Calculated properties

CuMn3O4 in C2/m was studied in r2SCAN+U, where its volume per atom equals 12.6 Å^3/atom.

Within HSEsol, MgHgTe2 in R3m is found to have a net magnetic moment μ of 0.00 μ_B/atom.